Q: What does r2SCAN with HSE06 band edges give for a Cr-for-Zn substitution in wurtzite-stannite Cu₂ZnGeS₄?
A: The unpaired electrons (charge +1) is 3, the unpaired electrons (charge 0) is 4 and the unpaired electrons (charge -1) is 5.

Q: What does r2SCAN+rVV10 give for Bi₄Te₂O₉Br₂ [P4mm]?
A: The mean Bader charge (Bi) is 1.96 e, the mean Bader charge (Te) is 2.36 e, the mean Bader charge (Br) is -0.69 e and the mean Bader charge (O) is -1.24 e.

Task: estimate the r2SCAN+rVV10 result for C₂H₇N₃O₃ [Pna2₁].
Answer: electrons per atom (filled shells, C 2p) 2.5, band centre from the valence band top (filled shells, C 2p) -5.63 eV, electrons per atom (filled shells, H 1s) 0.5, band centre from the valence band top (filled shells, H 1s) -7.62 eV, electrons per atom (filled shells, O 2p) 4.6 and band centre from the valence band top (filled shells, O 2p) -3.11 eV

Q: What does HSE06 with spin–orbit coupling give for electron carriers in Y₃InO₆ [R3̄]?
A: The Seebeck coefficient at 600 K (doping 1e+18 per cm³) is -483 μV/K, the Seebeck coefficient at 600 K (doping 1e+19 per cm³) is -288 μV/K and the Seebeck coefficient at 600 K (doping 1e+20 per cm³) is -116 μV/K.